Compound & Space group & Case & Theory & Remark & Result \\
\hline
tetragonal Lu$_2$Pd$_2$Sn(201) slab & P4/mbm, tetragonal & - & the study of adsorption in HSE06+D4 (starting from r²SCAN's structures) & - & H adsorption energy (HSE06+D4) -0.68 eV; N adsorption energy (HSE06+D4) -0.32 eV; hydrogen adsorption energy minus nitrogen adsorption energy using HSE06 with the D4 dispersion correction -0.36 eV \\
Cs2KZrOF5 & I4mm & (100) surface & the study of adsorption in HSE06+D4 (starting from r²SCAN's structures) & at this coverage & H adsorption energy (HSE06+D4) 1.35 eV \\
cubic NiSn$_2$(111) slab & Fm-3m, cubic & - & the study of adsorption in HSE06+D4 (starting from r²SCAN's structures) & - & H adsorption energy (HSE06+D4) -0.06 eV \\